Simulation summary

Formula, Space group, Functional, E_f [eV atom⁻¹], experiment
Be4HHf2Zr, Imm2, r2SCAN meta-GGA, -0.24, -
antimony oxychloride, Pnma, r2SCAN+rVV10, -1.31, "SbOCl (monoclinic, P21/c): formation enthalpy -380.7 kJ/mol (298 K)"
MgO2Sn, R3m, DFT-LDA, -2.02, -
Ge3KP3, Pmc2_1, r2SCAN+rVV10, -0.24, -
F6FeLiMn, R3, HSE06 hybrid DFT, -2.84, -
SbTi2, I4/mmm, r2SCAN meta-GGA, -0.55, -
Ba3OSn, Imma, r2SCAN+rVV10, -1.68, -
InN4ScY2, R-3m, DFT (PBEsol), -1.40, -
Ag2I6Tc, R-3, r2SCAN+rVV10, -0.24, -
Ba2LuO3Cl, P4/nmm, r2SCAN meta-GGA, -3.28, -
Lu2NCl2, P-3m1, r2SCAN+rVV10, -2.29, -
CuGeTh, P6_3/mmc, r2SCAN meta-GGA, -0.68, -
BaBi2Cd, I4/mmm, r2SCAN meta-GGA, -0.66, -
Mn2PtRu, I4/mmm, DFT (PBE), -0.23, -
Br3CaI3Mg2, P31m, optB88-vdW, -1.53, -
Rh6TaTi, Fm-3m, DFT-LDA, -0.64, -
HfZrN2, P-6m2, DFT (PBEsol), -1.87, -
Al2BaSi2, I4/mmm, DFT (PBEsol), -0.34, -
AsIr2LiMg, Cc, r2SCAN meta-GGA, -0.39, -
EuH2B2O5, P31m, r2SCAN meta-GGA, -2.13, -
Mo3S4, Pbam, r2SCAN meta-GGA, -0.63, -
C4Ga2W5, P-6m2, r2SCAN meta-GGA, -0.08, -
molybdenum trioxide, P6_3, r2SCAN meta-GGA, -2.02, "MoO3 (molybdite, Pnma): formation enthalpy -745.2 kJ/mol, or -1.9308 eV/atom (298.15 K)"
A15 V3Sn, Pm-3n, PET-OMAD-S (machine-learned potential), -0.11, "formation enthalpy -66.9 kJ/mol (cubic, 298 K)"
F2LiO2Os, Pnc2, r2SCAN meta-GGA, -1.94, -
half-Heusler MgPtSb, F-43m, r2SCAN meta-GGA, -0.79, -
MgSe3Zn2, I-4m2, DFT-LDA, -0.85, -
LaO6SbTi, P312, HSE06 hybrid DFT, -2.70, -
C2HfSi, P-4m2, DFT (PBEsol), 0.01, -
LiCaCoF6, C2/c, r2SCAN+U, -3.09, -
WSe3, Cmcm, DFT (PBEsol), 0.23, -
double perovskite La2FeCrO6, R-3, r2SCAN+rVV10, -3.04, -